Computed values

[hybrid DFT (HSE06)] AcSbS (P4/nmm): theoretical Eg = 0.0 eV
[hybrid DFT (HSE06)] KNaOsBr6 (P-31c): theoretical Eg = 1.5 eV
[SCAN] palladium sulfate (C2/c): theoretical Eg = 1.6 eV
[hybrid DFT (HSE06)] Ta6Ca4O19 (I23): theoretical Eg = 4.3 eV
[hybrid DFT (HSE06)] TcBr3Cl (Cc): theoretical Eg = 2.4 eV
[hybrid DFT (HSE06)] Rb7O2Cl3 (I4/mmm): theoretical Eg = 1.7 eV
[hybrid DFT (HSE06)] CaTl3Cs3Cl8 (R-3m): theoretical Eg = 4.7 eV
[mTASK] Li2CsAs (Pmmn): theoretical Eg = 3.5 eV